DFT results

## F$_{8}$Mn$_{2}$Si (C2/m)
r2SCAN+U results
gap slope with pressure: 30.5 meV/GPa
calculated gap slope with log volume: -2.77 eV
calculated least direct gap slope with log volume: -2.75 eV
log moment slope with log volume: 0.03
hydrostatic bulk modulus: 90.8 GPa

## CsC2N5 (C2/c)
r2SCAN results
gap slope with pressure: -132 meV/GPa
calculated gap slope with log volume: 1.77 eV
calculated least direct gap slope with log volume: 1.77 eV
hydrostatic bulk modulus: 13.4 GPa

## CuBe2GaTe4 (I-42m)
r2SCAN+rVV10 results
gap slope with pressure: -18.9 meV/GPa
calculated gap slope with log volume: 1.13 eV
hydrostatic bulk modulus: 59.7 GPa

## Ca2ZnBiAs (P21/m)
r2SCAN+rVV10 results
gap slope with pressure: -45.8 meV/GPa
calculated gap slope with log volume: 1.49 eV
calculated least direct gap slope with log volume: -1.89 eV
hydrostatic bulk modulus: 32.6 GPa

## GeNa$_{2}$O$_{3}$ (Cmc2$_{1}$)
r2SCAN results
gap slope with pressure: 57.4 meV/GPa
calculated gap slope with log volume: -3.44 eV
hydrostatic bulk modulus: 60.0 GPa

## Li$_{2}$O$_{11}$Ta$_{4}$ (R$\bar{3}$c)
r2SCAN results
gap slope with pressure: 16.7 meV/GPa
calculated gap slope with log volume: -2.84 eV
calculated least direct gap slope with log volume: -2.93 eV
hydrostatic bulk modulus: 170 GPa

## Dy$_{3}$NS$_{3}$ (Pnma)
r2SCAN results
remark: 4f levels left out
gap slope with pressure: -62.8 meV/GPa
calculated gap slope with log volume: 4.63 eV
calculated least direct gap slope with log volume: 4.63 eV
hydrostatic bulk modulus: 73.7 GPa

## β-La$_{2}$O$_{6}$W (P2$_{1}$2$_{1}$2$_{1}$)
r2SCAN results
gap slope with pressure: 2.7 meV/GPa
calculated gap slope with log volume: -0.34 eV
calculated least direct gap slope with log volume: -0.55 eV
hydrostatic bulk modulus: 128 GPa